DFT results

r2SCAN+rVV10 predicts that Fm-3m NaF(100) grown on R-3m RbLuSe2(10-14) has a separation work of 0.451 J/m^2, a shortest nearest-neighbor distance across the interface of 2.22 Å and an interface dipole Δ of -1.61 eV.
r2SCAN+rVV10 predicts that P63/mmc RhTe(10-10) grown on P63/mmc Nb2AlC(0001) has a separation work of 3.47 J/m^2, a shortest nearest-neighbor distance across the interface of 2.50 Å and a ΔΦ (RhTe relative to Nb2AlC) of -0.03 eV.
r2SCAN+rVV10 predicts that Fm-3m BaO(100) grown on Immm CsO(011), fit 2 has a separation work of 0.217 J/m^2, a shortest nearest-neighbor distance across the interface of 3.42 Å and an interface dipole Δ of 0.500 eV.
r2SCAN+rVV10 gives Fm-3m NdSe(100) on Fm-3m Cu(111) a separation work of 1.78 J/m^2, a shortest nearest-neighbor distance across the interface of 2.71 Å and a ΔΦ (NdSe relative to Cu) of -2.45 eV.
r2SCAN+rVV10 gives Fm-3m TiN(100) grown on P42/mnm FeF2(110) (remark: this method failed a lab check: work of separation) a separation work of 1.30 J/m^2.
r2SCAN+rVV10 predicts that R-3m As(0001) grown on P63/mmc Ti3AlC2(0001) has a separation work of 2.31 J/m^2, a shortest nearest-neighbor distance across the interface of 2.49 Å and a ΔΦ (As relative to Ti3AlC2) of -0.53 eV.
r2SCAN+rVV10 predicts that Im-3m Nb(100) on Fm-3m PbS(100) (remark: this method failed a lab check: work of separation) has a separation work of 2.56 J/m^2.
r2SCAN+rVV10 predicts that P42/mnm MoO2(101) on R-3c InBO3(10-11), fit 2 (remark: this method failed a lab check: work of separation) has a separation work of 1.64 J/m^2.
r2SCAN+rVV10 gives I4/mmm WSi2(110) grown on Cmcm ScGe2(010) a separation work of 3.01 J/m^2, a shortest nearest-neighbor distance across the interface of 2.48 Å and a ΔΦ (WSi2 relative to ScGe2) of -0.814 eV.
r2SCAN+rVV10 gives Ia-3 Gd2O3(110) on Ia-3 Y2O3(110) a separation work of 3.05 J/m^2, a shortest nearest-neighbor distance across the interface of 2.25 Å and an interface dipole Δ of -0.244 eV.
r2SCAN+rVV10 gives Pbam PbZrO3(001) grown on Pnnm FeSe2(101) a separation work of 0.69 J/m^2, a shortest nearest-neighbor distance across the interface of 2.78 Å and an interface dipole Δ of 0.15 eV.
r2SCAN+rVV10 predicts that P6/mmm La10Si8O3(10-10) on Pm-3m ZrRh3(111) has a separation work of 3.43 J/m^2, a shortest nearest-neighbor distance across the interface of 2.37 Å and a ΔΦ (La10Si8O3 relative to ZrRh3) of -1.55 eV.
r2SCAN+rVV10 gives Pm-3m RuAl(100) grown on P4/nmm LaCuOS(001) (remark: this method failed a lab check: work of separation) a separation work of 2.89 J/m^2.
r2SCAN+rVV10 predicts that P4/nmm TmOI(001) grown on Fm-3m K2O(111) has a separation work of 0.20 J/m^2, a shortest nearest-neighbor distance across the interface of 3.71 Å and an interface dipole Δ of 0.67 eV.
r2SCAN+rVV10 predicts that P42/mnm RuO2(101) grown on P4/mmm CoPt(101) has a separation work of 2.70 J/m^2, a shortest nearest-neighbor distance across the interface of 1.84 Å and a ΔΦ (RuO2 relative to CoPt) of 0.190 eV.
r2SCAN+rVV10 predicts that Im-3m V(110) grown on P63/mmc Tc(10-10), fit 3 has a separation work of 5.85 J/m^2, a shortest nearest-neighbor distance across the interface of 2.42 Å and a ΔΦ (V relative to Tc) of 0.508 eV.
r2SCAN+rVV10 predicts that Cmcm Fe3Al2Si4(010) grown on Im-3m Li(100) has a separation work of 2.27 J/m^2, a shortest nearest-neighbor distance across the interface of 2.41 Å and a ΔΦ (Fe3Al2Si4 relative to Li) of 2.08 eV.
r2SCAN+rVV10 gives P21/c Sr2B2O5(001) on Fd-3m Si(110) a separation work of 1.34 J/m^2, a shortest nearest-neighbor distance across the interface of 1.82 Å and an interface dipole Δ of -4.21 eV.
r2SCAN+rVV10 predicts that bilayer BiSe2O5(OH) has an interfacial work of separation of 0.319 J/m^2, an interfacial shear stiffness of 35.0 GPa/nm and a z_min(upper-layer nuclei) − z_max(lower-layer nuclei) of 1.930 Å.
r2SCAN+rVV10 predicts that P63/mmc WB2(0001) on P63/mmc RhTe(10-11) has a separation work of 3.15 J/m^2, a shortest nearest-neighbor distance across the interface of 2.51 Å and a ΔΦ (WB2 relative to RhTe) of 0.385 eV.
r2SCAN+rVV10 gives Fm-3m HgF2(111) grown on P63/mmc WSe2(0001) a separation work of 0.410 J/m^2, a shortest nearest-neighbor distance across the interface of 2.96 Å and an interface dipole Δ of 1.43 eV.
r2SCAN+rVV10 gives Fm-3m Ag(111) on P-3m1 Nd2O2S(0001) (remark: this method failed a lab check: work of separation) a separation work of 0.776 J/m^2.
r2SCAN+rVV10 gives P63mc CdSe(0001)A on R-3m Sb2Te3(0001) a separation work of 0.357 J/m^2, a shortest nearest-neighbor distance across the interface of 3.20 Å and an interface dipole Δ of 0.450 eV.
r2SCAN+rVV10 predicts that P42/mnm RuO2(110) grown on Cmce KO(110) (remark: this method failed a lab check: work of separation) has a separation work of 1.59 J/m^2.